Computed values

* WScMg2O6 (C2/m): DFT (r2SCAN) volume of the conventional unit cell (20 atoms) 220.6 Å³
* Lu2C3N6 (R-3c): DFT (r2SCAN) cell volume V (hexagonal axes) 1011 Å³, number of formula units Z 6
* Mo3GaTe3 (P-3): r²SCAN+rVV10 unit-cell volume 337.4 Å³, number of formula units Z 2
* MoS2 (P42/mnm): hybrid DFT (HSE06) volume of the unit cell 107.7 Å³, number of atoms in the cell 6
* GaVMo3S8 (R3m): DFT (r2SCAN) volume of the conventional unit cell (hexagonal axes, 39 atoms) 699.3 Å³, volume per atom 17.93 Å³
* Pt3Gd (Pm-3m): PBEsol+U cell volume 68.31 Å³, number of atoms in the cell 4
* Tl4PoO (P21/m): r²SCAN+rVV10 cell volume V 369.2 Å³, number of formula units Z 2
* Au4Nb (I4/m): PET-OMat-S (machine-learned potential) unit-cell volume (Z = 2) 178.1 Å³, volume per atom 17.81 Å³
* Cr4P7O24 (P-1): r²SCAN+U volume of the conventional unit cell 849.8 Å³, number of atoms in the cell 70
* Al2AuPd8 (Immm): DFT (r2SCAN) volume of the conventional unit cell (22 atoms) 335.1 Å³
* Co4ScLiSe8 (F-43m): DFT (LDA) conventional cell volume 1032 Å³, number of atoms in the cell 56, volume per atom 18.43 Å³
* In2GaP3 (Imm2): DFT-PBEsol volume of the unit cell 282.1 Å³, number of formula units Z 2